Within r2SCAN, Sr2NiRuO6 (I4/m) is found to have an avg. spin mag. moment per Ni (own + induced) of 1.97 Bohr magnetons and an avg. spin mag. moment per Ru (own + induced) of 2.01 Bohr magnetons.
Within r²SCAN+rVV10, ReF$_6$ (rhenium hexafluoride) (Pnma) is found to have an avg. spin mag. moment per Re (own + induced) of 1 Bohr magnetons.
Within r2SCAN, LaFeSi (Pnma) is found to have an avg. spin mag. moment per Fe (own + induced) of 2.27 Bohr magnetons.
Within r2SCAN, SnRuSbO$_6$ (P4$_2$nm) is found to have an avg. spin mag. moment per Ru (own + induced) of 1 Bohr magnetons.